Computed values

formula  symmetry  case  functional  remark  surface ionization energy [eV]
GaAl3P4  P-43m  (110) surface, ending in GaAlP2 over Al2P2, from the bulk band edges  r²SCAN  -  5.91
AlO6Y3  Cmc2_1  (010) surface, outermost layer 2 O, subsurface O, from the bulk band edges  r²SCAN  -  7.21
ScF3  Pm-3m  (100) surface, ending in half a plane of F over ScF2, from the bulk band edges  HSE06  -  12.20
HfIn2Se3  P2_1/m  atomically thin sheet, 1L  r2SCAN+rVV10  -  4.38
Ca2Ga2O5  Ima2  (010) surface, outermost layer half a layer of O, subsurface O, from the bulk band edges  HSE06  -  7.21
Ba2MnO3  C2/c  (10-1) surface, ending in BaMn over BaO2, from the bulk band edges  HSE06  -  3.21
rubidium tetrafluoroborate (RbBF4)  Pnma  (100) surface, outermost layer Rb, subsurface F, from the bulk band edges  HSE06  -  9.61
BaCaS2  P6_3/mmc  (11-20) surface, d_slab = 6.2 Å  LDA  -  3.60
BaBiLaO6Sr  P-1  (010) surface, outermost layer O, subsurface O and Sr, from the bulk band edges  HSE06  -  6.62
CdHg2MgS4  I-42m  (110) surface, outermost layer Hg2S2, subsurface MgCdS2, from the bulk band edges  r2SCAN+rVV10  -  6.44
B2MgO16S4  C2/c  (001) surface, outermost layer O, subsurface SO, from the bulk band edges  r²SCAN  -  9.70
ZrSHBr  R3m  sheet, 2 layers  r2SCAN+D3(BJ)  doubtful  7.01
O8PbZr3  I-42m  (001) surface, outermost layer 2 O, subsurface PbZr, from the bulk band edges  HSE06  -  8.17
Pb9O4Br10  P4/n  (100) surface, ending in Pb over Br, from the bulk band edges  r2SCAN+rVV10  -  6.46
InMg2O6Ta  R3  (11-20) surface, outermost layer 2 O, subsurface O, from the bulk band edges  r²SCAN  -  7.66
CoInLa3S7  P6_3  (10-10) surface, outermost layer S, subsurface S and La, from the bulk band edges  r²SCAN  -  5.65